Computed values

Au1 Ba1 Mg1 Si2 (I-4m2, No. 119) by HSE → volume of the unit cell 218.4 Å³, number of atoms in the cell 10
Cs2 Pd1 Se2 (Pbam, No. 55) by MACE-MPA-0 (machine-learned potential) → volume of the unit cell 339.3 Å³, number of formula units Z 2
C2 Ga1 V3 (P6₃/mmc, No. 194) by r²SCAN → volume of the unit cell (Z = 2) 129.8 Å³
Cs2VF6 (Immm) by r²SCAN+U → volume of the unit cell 363.4 Å³, number of atoms in the cell 18
Ge2 V1 (I4/mmm, No. 139) by r²SCAN → volume of the unit cell 86.86 Å³, number of atoms in the cell 6, volume per atom 14.48 Å³
Au4AlGa (Pmc21) by GGA-PBEsol → volume of the unit cell (12 atoms) 197.8 Å³
Al1 Co4 Si3 (Im-3m, No. 229) by r²SCAN+rVV10 → volume of the unit cell 168.8 Å³, number of atoms in the cell 16
Am1 Ca1 O8 V2 (I-4m2, No. 119) by r²SCAN → volume of the unit cell (Z = 2) 324.5 Å³
Eu3 S4 (I-43d, No. 220) by PBE+D3 → volume of the unit cell (28 atoms) 602.8 Å³, volume per atom 21.53 Å³
O6 Ti2 Zr1 (Cm, No. 8) by OFR2 → volume of the unit cell 206.6 Å³, number of formula units Z 2
Ga3 Pt2 Si1 (Pn-3m, No. 224) by r²SCAN → volume of the unit cell (Z = 2) 203.2 Å³, volume per atom 16.93 Å³
Au1 Hf4 Ir1 (P4/mmm, No. 123) by LDA → volume of the unit cell (6 atoms) 111.5 Å³
Al1 In3 N2 P2 (Cmm2, No. 35) by r²SCAN → volume of the unit cell 299.1 Å³, number of atoms in the cell 16
Hf1 N2 Sc2 (R-3m, No. 166) by r²SCAN → volume of the unit cell (hexagonal axes) 212.4 Å³, number of formula units Z 3, volume per atom 14.16 Å³
Ge1 Pt2 Si1 Ta2 (Pmn2₁, No. 31) by GGA-PBEsol → volume of the unit cell 183.7 Å³, number of formula units Z 2, volume per atom 15.31 Å³
Mn1 O3 Pb2 (Immm, No. 71) by r²SCAN (remark: not the ground state) → volume of the unit cell 186.4 Å³, number of formula units Z 2, volume per atom 15.53 Å³